Calculations on Na₂CoAlO₄ in #7 with the RPA on the volume (on r2SCAN's orbitals) yield a RPA equilibrium volume of 12.92 A^3/atom. Calculations on Sr2AlSbO6 in Fm-3m with DFT (r2SCAN) yield an average QTAIM charge of Sr of 1.62 e, an average QTAIM charge of Al of 2.61 e, an average QTAIM charge of Sb of 3.11 e and an average QTAIM charge of O of -1.49 e. Calculations on Na2InGaS4 in I-4 with PET-OMAD-S (machine-learned potential) (remark: without LO-TO splitting) yield a highest optical phonon frequency at Γ of 349 cm-1. With r2SCAN+rVV10, we obtain for a free-standing 2D crystal of MnSeTe (parallel-stacked bilayer, Se on top of Mn) an average DOS within approximately ±0.2 eV of the Fermi level of 0.378 states/eV per atom, a spin polarization ratio near the Fermi energy of 77.18 %, a maximum local spin moment of 3.550 μB and a bilayer binding energy of 0.354 J/m2. With DFT (r2SCAN), we obtain for Y₂ScRu₂ in #71 a σ_abs/V for a small spherical nanoparticle in water at λ = 400–700 nm of 13 μm²/μm³ and a σ_abs/V for a small spherical nanoparticle in water at λ = 700–1350 nm of 5.1 μm²/μm³. With r2SCAN+U, we obtain for MnFeF₅ in #15 a formation energy relative to the convex hull of 17 meV atom⁻¹ and a ρ_calc of 3.71 g/cm3. With r2SCAN with HSE06 band edges, we obtain for N(O) in Mg₂CdZnO₄ in #121 (optimal growth conditions for forming the defect) a ΔEf(q = +1) with the Fermi energy at the VBM of 2.78 eV, a ΔEf(q = 0) with the Fermi energy at the VBM of 3.69 eV and a ΔEf(q = -1) with the Fermi energy at the VBM of 5.89 eV. With hybrid DFT (HSE06), we obtain for Sr₂Ca₂Mg₂P₂BiSb in #8 a minimum optical phonon frequency ω_min at the Γ point (imaginary modes negative) of 48.08 cm-1. Calculations on Ba₃OTe₂ in #62 with r2SCAN+rVV10 yield a largest phonon frequency in the Brillouin zone of 359 cm-1, a maximum longitudinal phonon frequency at the Gamma point of 359 cm-1, an average phonon frequency ⟨ω⟩ of 117 cm-1, a Debye temp. (from avg. phonon frequency) of 224 K, a maximum phonon gap width Δω_max of 44 cm-1 and a zero-point vibrational energy of 21.7 meV atom⁻¹. Calculations on LiBr₃ in #166 with hybrid DFT (HSE06) yield a computed lowest direct bandgap of 2.36 eV, a computed electronic band gap Eg with SOC included of 2.00 eV and a computed spin-orbit-corrected direct band-gap energy of 2.18 eV. With DFT (PBEsol), we obtain for GaAlPSb in #25 (+3% (010) biaxial strain) (remark: doubtful: it relaxed to a cell whose proportions differ from the given one's by over 8%) a minimum optical phonon frequency ω_min at the Γ point (imaginary modes negative) of 75.88 cm-1, a κl,avg (300 K) of 20.65 W/m·K and a mean phonon thermal conductivity κph at room temperature, excluding phonon-isotope scattering of 21.15 W/m·K. With r2SCAN+rVV10, we obtain for Li4HgSb2 in R-3m an electron DOS effective mass of 1.4 m_e, a NC (300 K) of 4.4e+19 per cm³, an energy offset of the second conduction band from the first of 1.05 eV, a valence-band hole effective mass of 0.55 m_e, an effective hole mass for density of states calculations of 1.1 m_e and a 300 K effective density of valence-band states NV of 3e+19 per cm³.